InAl3Ga3P4Sb3 (space group Cm, monoclinic), +3% biaxial strain in the (001) plane, other dimensions held; HSE06; softest optical mode frequency at q = 0 (negative if unstable) 47.27 cm-1
ordered Cd0.2Zn0.8Se0.4Te0.6 (space group R3m, rhombohedral), +1% uniaxial strain along [1-100]; Stillinger-Weber (force field); softest optical mode frequency at q = 0 (negative if unstable) 32.79 cm-1
KTl2TaSe4 (space group I-42m, tetragonal); r2SCAN; softest optical mode frequency at q = 0 (negative if unstable) 28.43 cm-1
ordered In0.5Al0.5P0.5As0.5 (space group Pmm2, orthorhombic); PBEsol; softest optical mode frequency at q = 0 (negative if unstable) 76.88 cm-1; orientation-averaged phonon thermal conductivity at 300 K 25.00 W/m-K; average lattice thermal conductivity of the isotopically pure crystal at 300 K 25.06 W/m-K